1. triclinic Li3SrAlO4 (No. 2): r²SCAN+U, at the ground state's structure estimated depth of Ce³⁺'s 5d level below the conduction band 1.94 eV